Computed values

* HfZrMo4O16 (Pm): SevenNet-0+D3(BJ) (machine-learned potential) bulk modulus 52 GPa